DFT results

RbMgBi(1 0 0) surface in P4/nmm (t_film = 4.9 Å) was studied in revTPSS, where its surface ionization energy equals 2.80 eV.